Computed values

## Ca2CoO3 (space group Fddd)
r²SCAN+U results
conventional cell volume (96 atoms): 1178 Å³

## AgNi₄ (space group I4/m)
EAM (force field) results
conventional cell volume: 124.4 Å³
number of formula units Z: 2

## In₂BaP₂ (space group P6₃/mmc)
r²SCAN+rVV10 results
conventional cell volume: 277.2 Å³
number of atoms in the cell: 10

## CoAlWTi₃ (space group Amm2)
GGA-PBEsol results
conventional cell volume (Z = 4): 352.7 Å³
volume per atom: 14.70 Å³

## ZnCd₅O₆ (space group P-4m2)
mBEEF results
conventional cell volume: 233.2 Å³
number of atoms in the cell: 12
volume per atom: 19.43 Å³

## Sn₂STe (space group Cm)
GGA-PBEsol results
conventional cell volume: 216.8 Å³
number of atoms in the cell: 8

## Ta₂O₅ (space group Pmmn)
GGA-PBEsol results
conventional cell volume (14 atoms): 193.5 Å³

## AuCu (space group I41/amd)
PET-MAD-S 1.6 (machine-learned potential) results
conventional cell volume (Z = 4): 118.2 Å³

## Ti₄SiSn (space group C2/m)
GGA-PBEsol results
conventional cell volume (12 atoms): 196.7 Å³
volume per atom: 16.39 Å³

## Li₄Ge₅O₁₂ (space group I2₁2₁2₁)
r²SCAN results
conventional cell volume (84 atoms): 809.8 Å³

## Cs₄Si₃S₃ (space group Fmm2)
GGA-PBEsol results
conventional cell volume: 1369 Å³
number of atoms in the cell: 40
volume per atom: 34.22 Å³

## PdZrSi₃ (space group P2/m)
r²SCAN results
conventional cell volume: 165.3 Å³
number of formula units Z: 2

## MnP-type NiSi (space group Pnma)
r²SCAN results
conventional cell volume: 95.19 Å³
number of formula units Z: 4

## YPd2Al3 (space group P6/mmm)
HSE results
conventional cell volume (Z = 1): 104.9 Å³

## In₂Pd₂Ti (space group Pmmn)
r²SCAN results
conventional cell volume: 190.5 Å³
number of formula units Z: 2

## MnIr2Al3 (space group P4/mmm)
SOGGA results
conventional cell volume (Z = 1): 77.60 Å³

## SnZnO₂ (space group P-6m2)
rev-vdW-DF2 results
conventional cell volume: 139.3 Å³
number of atoms in the cell: 8
volume per atom: 17.41 Å³

## Ru₂SrSi₂ (space group Fddd)
r²SCAN results
conventional cell volume: 772.8 Å³
number of formula units Z: 8

## Ge (space group I4/mmm)
r²SCAN results
conventional cell volume (8 atoms): 193.6 Å³
volume per atom: 24.20 Å³

## Ga₅N₂As₂Sb (space group R3m)
SevenNet-0 (machine-learned potential) results
conventional cell volume (hexagonal axes): 597.5 Å³
number of atoms in the cell: 30
volume per atom: 19.92 Å³

## Pd₅NbSi (space group P4/mmm)
r²SCAN+D3(BJ)-ATM results
conventional cell volume (Z = 1): 106.1 Å³

## ZnCuN (space group F-43m)
GGA-PBEsol results
conventional cell volume: 128.5 Å³
number of formula units Z: 4

## SrN3Cl (space group P21/m)
B3LYP+SOC results
conventional cell volume: 178.7 Å³
number of atoms in the cell: 10

## L12 Pd₃Pt (space group Pm-3m)
SCAN results
conventional cell volume (4 atoms): 58.93 Å³
volume per atom: 14.73 Å³

## AlGaInBN₄ (space group I-4)
r²SCAN results
conventional cell volume: 166.6 Å³
number of atoms in the cell: 16
volume per atom: 10.41 Å³

## Sc₆As₃TeS₂ (space group C2/m)
r²SCAN results
conventional cell volume (Z = 2): 490.6 Å³
volume per atom: 20.44 Å³

## WC-type ZrTe
r²SCAN results
conventional cell volume: 48.55 Å³
number of formula units Z: 1

## Mg2SnSiO6 (space group R3)
GGA-PBE results
conventional cell volume (hexagonal axes, 30 atoms): 313.5 Å³

## ZrAlNb2C3 (space group Cm)
GGA-PBEsol results
conventional cell volume: 176.3 Å³
number of formula units Z: 2

## MnPb₃K₂O₈ (space group R3m)
HSE results
conventional cell volume (hexagonal axes): 744.7 Å³
number of formula units Z: 3

## Al₂TaNb (space group I4/mmm)
GGA-PBEsol results
conventional cell volume: 131.1 Å³
number of formula units Z: 2

## ZnC₄H₄SeS₃ (space group P1)
r²SCAN results
conventional cell volume: 224.6 Å³
number of atoms in the cell: 13
volume per atom: 17.28 Å³